Calculated properties

## Pd4AlGa3 in Im-3m
HSE06 hybrid DFT results
remark: doubtful
alloy formation enthalpy from the Pm$\bar{3}$m parent compounds PdAl and PdGa: 5.263 meV per atom